Within DFT (r2SCAN), Sc₆CrRh₅ (Immm) is found to have a states at the Fermi level of 0.26 per eV per atom.